DFT results

[PBE0] low quartz (SiO2), Al–Hf complex (Al_{Si}–Hf_{Si}) (remark: the host may rearrange around Al_Si–Hf_Si(+1)): E(+/0) - E_VBM = 0.49 eV
[HSE06 hybrid DFT] bismuth fluoride (BiF5) (I4/m, no. 87), interstitial F (F_{i}) (remark: further charges may be stable): E(+/-) - E_VBM = 1.90 eV, E_CBM - E(+/-) = 2.22 eV
[r²SCAN+rVV10 with HSE06 band edges] Ba2GeSb4S10 (P42/mbc), Ba on Sb's site, site 8h at 0.04 0.84 0: E(+/-) - E_VBM = 0.32 eV, E_CBM - E(+/-) = 1.53 eV
[HSE06 hybrid DFT] wurtzite ZnO, Cu–N complex (Cu_{Zn}–N_{O}): E(3+/2+) - E_VBM = 0.56 eV, E_CBM - E(3+/2+) = 1.97 eV, E(2+/0) - E_VBM = 0.76 eV, E_CBM - E(2+/0) = 1.77 eV, E(0/-) - E_VBM = 1.51 eV, E_CBM - E(0/-) = 1.02 eV
[HSE06 hybrid DFT] zirconium sulfide (ZrS3) (P21/m, no. 11), F at the S position (F_{S}), on the 2e position, fractional coordinates 0.74, 0.25, 0.45 (remark: further charges may be stable): E(+/0) - E_VBM = 1.86 eV, E_CBM - E(+/0) = 0.12 eV
[HSE06 hybrid DFT] strontium titanium oxide (SrTiO3) (Imma, no. 74), interstitial O (O_{i}) (remark: further charges may be stable; By its imaginary polar vibration the perfect crystal would distort at 0 K, and these numbers are for the undistorted form): E(0/2-) - E_VBM = 2.23 eV, E_CBM - E(0/2-) = 1.16 eV
[r²SCAN with HSE06 band edges] silver cadmium gallium sulfide (AgCd2GaS4) (Pmn21, no. 31), Li at the Cd position (Li_{Cd}): E(0/-) - E_VBM = 0.49 eV, E_CBM - E(0/-) = 1.73 eV
[r²SCAN with HSE06 band edges] Cu2MgSiSe3S (Cm), Cu vacancy: E(0/-) - E_VBM = 0.14 eV, E_CBM - E(0/-) = 2.08 eV
[r²SCAN with HSE06 band edges] Mg2(BO3)F (Pnma), Be on B's site: E(0/-) - E_VBM = 1.86 eV, E_CBM - E(0/-) = 4.68 eV
[HSE06 hybrid DFT] CsSmSiS4 (P212121, no. 19), Al at the Si position (Al_{Si}) (remark: further charges may be stable; 4f levels left out): E(+/-) - E_VBM = 0.67 eV, E_CBM - E(+/-) = 3.15 eV
[r2SCAN meta-GGA] cubic In2O3, C–Sn complex (C_{O}–Sn_{In}): E(2+/0) - E_VBM = 1.51 eV
[DD-RSH-CAM] SrBi6O4(PO4)4 (P-1), Li on Sr's site (remark: further charges may be stable): E(0/-) - E_VBM = 1.17 eV, E_CBM - E(0/-) = 4.88 eV
[DD-RSH-CAM] Hf2N2Se (P63/mmc), interstitial Se (remark: further charges may be stable): E(2+/0) - E_VBM = 0.73 eV, E_CBM - E(2+/0) = 0.82 eV
[r²SCAN with HSE06 band edges] Sc11Nb3O24 (P1), O vacancy, site 1a at 0.31 0.76 0.12 (remark: further charges may be stable): E(2+/+) - E_VBM = 3.51 eV, E_CBM - E(2+/+) = 1.01 eV, E(+/0) - E_VBM = 4.03 eV, E_CBM - E(+/0) = 0.50 eV
[r²SCAN with HSE06 band edges] Cu2CdGeSe3S (Cm, no. 8), Mg at the Cu position (Mg_{Cu}): E(+/0) - E_VBM = 1.01 eV, E_CBM - E(+/0) = 0.01 eV
[r²SCAN+rVV10 with HSE06 band edges] AgGaTeSe (Cc, no. 9), Ni at the Ga position (Ni_{Ga}): E(0/-) - E_VBM = 0.48 eV, E_CBM - E(0/-) = 0.81 eV
[DD-RSH-CAM] KAsF6 (R-3m), F vacancy: E(+/0) - E_VBM = 8.10 eV, E_CBM - E(+/0) = 5.12 eV, E(0/-) - E_VBM = 9.36 eV, E_CBM - E(0/-) = 3.86 eV
[HSE06 hybrid DFT] Li3SbO4 (P2/c, no. 13), W at the Sb position (W_{Sb}): E(+/0) - E_VBM = 3.78 eV, E_CBM - E(+/0) = 1.36 eV, E(0/-) - E_VBM = 4.78 eV, E_CBM - E(0/-) = 0.36 eV
[r²SCAN with HSE06 band edges] magnesium tantalum oxide (MgTa2O6) (P42/mnm, no. 136), Mg on the Ta site (Mg_{Ta}) (remark: further charges may be stable): E(2-/3-) - E_VBM = 0.95 eV, E_CBM - E(2-/3-) = 3.45 eV
[r²SCAN with HSE06 band edges] Ba2LaBiO6 (C2/m), Ba vacancy: E(4+/2+) - E_VBM = 0.42 eV, E_CBM - E(4+/2+) = 3.08 eV, E(2+/+) - E_VBM = 0.82 eV, E_CBM - E(2+/+) = 2.68 eV
[r²SCAN with HSE06 band edges] Sr2YTaO6 (P21/c), Sr on Y's site: E(0/-) - E_VBM = 1.06 eV, E_CBM - E(0/-) = 4.41 eV
[HSE06 hybrid DFT] ordered Ga0.2Al0.8Sb (Imm2, no. 44), Ga monovacancy (V_{Ga}) (remark: further charges may be stable): E(-/2-) - E_VBM = 0.76 eV, E_CBM - E(-/2-) = 0.84 eV, E(2-/3-) - E_VBM = 1.00 eV, E_CBM - E(2-/3-) = 0.60 eV
[HSE06 hybrid DFT] wolframite-type GaTaO4, W at the Ta position (W_{Ta}): E(+/0) - E_VBM = 3.74 eV, E_CBM - E(+/0) = 1.44 eV, E(0/-) - E_VBM = 4.25 eV, E_CBM - E(0/-) = 0.94 eV, E(-/2-) - E_VBM = 4.68 eV, E_CBM - E(-/2-) = 0.50 eV
[r2SCAN meta-GGA] m-HfO2, C–Si complex (C_{O}–Si_{Hf}): E(4+/3+) - E_VBM = 1.73 eV, E(3+/2+) - E_VBM = 1.91 eV, E(2+/2-) - E_VBM = 2.59 eV